Simulation summary

Boltzmann transport with scattering in proportion to the density of states (r2SCAN's bands fitted to HSE06's, with spin-orbit coupling) gives La2GeS (I4_1/amd) (temperature: 300, bands: hse06) an undoped Seebeck coefficient at room temperature (scattering rate proportional to the DOS) of -10 μV K⁻¹.